Calculated properties

Task: estimate the DFT-PBEsol result for CsCl-type CsBr (Pm-3m).
Answer: conduction-band effective mass 0.30 m0

Q: What does WC give for NaCl-type NaBr ((110) biaxial strain, ε = -0.5%)?
A: The conduction-band effective mass is 0.31 m0.